Calculated properties

BaRhPF [P4/nmm] was studied in r²SCAN, where its average volume of barium atoms by Bader partitioning equals 24.3 Å3, its average volume of rhodium atoms by Bader partitioning equals 17.7 Å3, its average volume of phosphorus atoms by Bader partitioning equals 21.8 Å3 and its average volume of fluorine atoms by Bader partitioning equals 14.6 Å3.
Within r²SCAN, LuRuO4 [P21/c] is found to have an average volume of lutetium atoms by Bader partitioning of 11.7 Å3, an average volume of ruthenium atoms by Bader partitioning of 9.9 Å3 and an average volume of oxygen atoms by Bader partitioning of 12.0 Å3.
Fr2PbCl4 [I4/mmm] was studied in r2SCAN+rVV10, where its average volume of francium atoms by Bader partitioning equals 45.6 Å3, its average volume of lead atoms by Bader partitioning equals 22.6 Å3 and its average volume of chlorine atoms by Bader partitioning equals 36.4 Å3.
Within r²SCAN, Ti8VGa2 [Immm] is found to have an average volume of titanium atoms by Bader partitioning of 14.2 Å3, an average volume of vanadium atoms by Bader partitioning of 20.3 Å3 and an average volume of gallium atoms by Bader partitioning of 24.2 Å3.
CsBaFe2Br8 [P1] was studied in r2SCAN+U+rVV10, where its average volume of cesium atoms by Bader partitioning equals 40.0 Å3, its average volume of barium atoms by Bader partitioning equals 27.4 Å3, its average volume of iron atoms by Bader partitioning equals 13.3 Å3 and its average volume of bromine atoms by Bader partitioning equals 40.6 Å3.
Am(OH)3 [P63/m] was studied in r²SCAN, where its average volume of americium atoms by Bader partitioning equals 16.5 Å3, its average volume of oxygen atoms by Bader partitioning equals 13.6 Å3 and its average volume of hydrogen atoms by Bader partitioning equals 3.1 Å3.
Gd2MgCrO6 [P-1] was studied in r2SCAN+U, where its average volume of gadolinium atoms by Bader partitioning equals 14.3 Å3, its average volume of magnesium atoms by Bader partitioning equals 4.3 Å3, its average volume of chromium atoms by Bader partitioning equals 6.5 Å3 and its average volume of oxygen atoms by Bader partitioning equals 12.1 Å3.
Rb4LiCu3F12 [I4/mmm] was studied in r²SCAN, where its average volume of rubidium atoms by Bader partitioning equals 21.4 Å3, its average volume of lithium atoms by Bader partitioning equals 3.6 Å3, its average volume of copper atoms by Bader partitioning equals 8.1 Å3 and its average volume of fluorine atoms by Bader partitioning equals 13.3 Å3.
Within r2SCAN+rVV10, AgPoBr4 [Cccm] is found to have an average volume of silver atoms by Bader partitioning of 19.9 Å3, an average volume of polonium atoms by Bader partitioning of 24.7 Å3 and an average volume of bromine atoms by Bader partitioning of 36.0 Å3.
Within r²SCAN, Ti2Ta4C3P3 [C2/c] is found to have an average volume of titanium atoms by Bader partitioning of 8.7 Å3, an average volume of tantalum atoms by Bader partitioning of 12.0 Å3, an average volume of carbon atoms by Bader partitioning of 12.2 Å3 and an average volume of phosphorus atoms by Bader partitioning of 18.6 Å3.
Ba4In2Te2Se5 [P4/mbm] was studied in r2SCAN+rVV10, where its average volume of barium atoms by Bader partitioning equals 27.6 Å3, its average volume of indium atoms by Bader partitioning equals 20.8 Å3, its average volume of tellurium atoms by Bader partitioning equals 45.6 Å3 and its average volume of selenium atoms by Bader partitioning equals 35.3 Å3.
Within r2SCAN+rVV10, Tl2HgReCl8 [P-1] is found to have an average volume of thallium atoms by Bader partitioning of 29.5 Å3, an average volume of mercury atoms by Bader partitioning of 25.9 Å3, an average volume of rhenium atoms by Bader partitioning of 13.3 Å3 and an average volume of chlorine atoms by Bader partitioning of 28.9 Å3.
Within r²SCAN, CrFe4Pd15 [P4/mmm] is found to have an average volume of chromium atoms by Bader partitioning of 10.9 Å3, an average volume of iron atoms by Bader partitioning of 10.8 Å3 and an average volume of palladium atoms by Bader partitioning of 15.7 Å3.
Hf2Pt2GaSb [I-42d] was studied in r²SCAN, where its average volume of hafnium atoms by Bader partitioning equals 14.4 Å3, its average volume of platinum atoms by Bader partitioning equals 26.1 Å3, its average volume of gallium atoms by Bader partitioning equals 17.1 Å3 and its average volume of antimony atoms by Bader partitioning equals 24.1 Å3.
SrPt2Ga2 [P4/nmm] was studied in r²SCAN, where its average volume of strontium atoms by Bader partitioning equals 17.8 Å3, its average volume of platinum atoms by Bader partitioning equals 25.8 Å3 and its average volume of gallium atoms by Bader partitioning equals 14.8 Å3.
Within r²SCAN, Cu6Au2Al [C2/m] is found to have an average volume of copper atoms by Bader partitioning of 12.2 Å3, an average volume of gold atoms by Bader partitioning of 20.9 Å3 and an average volume of aluminum atoms by Bader partitioning of 6.7 Å3.
Y2NbRh5Ga2 [P4/mbm] was studied in r²SCAN, where its average volume of yttrium atoms by Bader partitioning equals 14.2 Å3, its average volume of niobium atoms by Bader partitioning equals 14.2 Å3, its average volume of rhodium atoms by Bader partitioning equals 20.3 Å3 and its average volume of gallium atoms by Bader partitioning equals 12.5 Å3.
Within r²SCAN, La3FeC3 [Cmcm] is found to have an average volume of lanthanum atoms by Bader partitioning of 21.9 Å3, an average volume of iron atoms by Bader partitioning of 14.3 Å3 and an average volume of carbon atoms by Bader partitioning of 16.8 Å3.
Hf5Ni2Ir [I4/mcm] was studied in r²SCAN, where its average volume of hafnium atoms by Bader partitioning equals 15.6 Å3, its average volume of nickel atoms by Bader partitioning equals 18.6 Å3 and its average volume of iridium atoms by Bader partitioning equals 29.6 Å3.
Within r2SCAN+rVV10, Rb3ScS3 [C2/m] is found to have an average volume of rubidium atoms by Bader partitioning of 30.0 Å3, an average volume of scandium atoms by Bader partitioning of 11.7 Å3 and an average volume of sulfur atoms by Bader partitioning of 42.4 Å3.
Zr4NiN2 [Cmcm] was studied in r²SCAN, where its average volume of zirconium atoms by Bader partitioning equals 14.4 Å3, its average volume of nickel atoms by Bader partitioning equals 22.0 Å3 and its average volume of nitrogen atoms by Bader partitioning equals 12.8 Å3.
Ca2Ir3Al9 [C2/c] was studied in r²SCAN, where its average volume of calcium atoms by Bader partitioning equals 13.0 Å3, its average volume of iridium atoms by Bader partitioning equals 39.9 Å3 and its average volume of aluminum atoms by Bader partitioning equals 10.1 Å3.
Within r²SCAN, Na4CuAuP2 [C2/m] is found to have an average volume of sodium atoms by Bader partitioning of 9.9 Å3, an average volume of copper atoms by Bader partitioning of 20.2 Å3, an average volume of gold atoms by Bader partitioning of 31.3 Å3 and an average volume of phosphorus atoms by Bader partitioning of 35.3 Å3.
In2Pa2Se5 [Cmce] was studied in r2SCAN+rVV10, where its average volume of indium atoms by Bader partitioning equals 29.1 Å3, its average volume of protactinium atoms by Bader partitioning equals 20.3 Å3 and its average volume of selenium atoms by Bader partitioning equals 29.5 Å3.
FeTiF6 [Immm] was studied in r2SCAN+U, where its average volume of iron atoms by Bader partitioning equals 9.5 Å3, its average volume of titanium atoms by Bader partitioning equals 6.5 Å3 and its average volume of fluorine atoms by Bader partitioning equals 15.6 Å3.
Sr3Ag3Zn8 [Immm] was studied in r²SCAN, where its average volume of strontium atoms by Bader partitioning equals 18.9 Å3, its average volume of silver atoms by Bader partitioning equals 22.9 Å3 and its average volume of zinc atoms by Bader partitioning equals 20.2 Å3.
Within r²SCAN, Y3Mg2TiS8 [R-3m] is found to have an average volume of yttrium atoms by Bader partitioning of 14.1 Å3, an average volume of magnesium atoms by Bader partitioning of 6.8 Å3, an average volume of titanium atoms by Bader partitioning of 10.4 Å3 and an average volume of sulfur atoms by Bader partitioning of 32.8 Å3.
Ti3CoBe8 [R3m] was studied in r²SCAN, where its average volume of titanium atoms by Bader partitioning equals 10.7 Å3, its average volume of cobalt atoms by Bader partitioning equals 16.4 Å3 and its average volume of beryllium atoms by Bader partitioning equals 8.3 Å3.
Within r2SCAN+U, Cs3Ba2PuO6 [C2/m] is found to have an average volume of cesium atoms by Bader partitioning of 32.5 Å3, an average volume of barium atoms by Bader partitioning of 25.0 Å3, an average volume of plutonium atoms by Bader partitioning of 15.2 Å3 and an average volume of oxygen atoms by Bader partitioning of 16.4 Å3.
Nb6W2Mo [C2/m] was studied in r²SCAN, where its average volume of niobium atoms by Bader partitioning equals 16.2 Å3, its average volume of tungsten atoms by Bader partitioning equals 19.9 Å3 and its average volume of molybdenum atoms by Bader partitioning equals 17.3 Å3.
Within r2SCAN+rVV10, C12H11BrN2O2 [P-1] is found to have an average volume of carbon atoms by Bader partitioning of 9.3 Å3, an average volume of hydrogen atoms by Bader partitioning of 6.1 Å3, an average volume of oxygen atoms by Bader partitioning of 15.9 Å3, an average volume of nitrogen atoms by Bader partitioning of 17.6 Å3 and an average volume of bromine atoms by Bader partitioning of 33.7 Å3.
Within r²SCAN, BaMg3Ga2 [C2/m] is found to have an average volume of barium atoms by Bader partitioning of 30.7 Å3, an average volume of magnesium atoms by Bader partitioning of 10.2 Å3 and an average volume of gallium atoms by Bader partitioning of 46.0 Å3.